Calculated properties

At the r²SCAN+rVV10 with HSE06 band edges level, a Sb substitutional on Sn in Sn2Mg2As3P (C2) (growth conditions giving the lowest defect formation energy) shows a formation energy at the VBM for charge state +1 of 0.19 eV, a formation energy at the VBM for charge state 0 of 1.40 eV and a formation energy at the VBM for charge state -1 of 2.99 eV.